{"compound": "HgAg2SiS4", "space_group": "#121", "method": "hybrid DFT (HSE06)", "theoretical smallest direct gap [eV]": 1.695}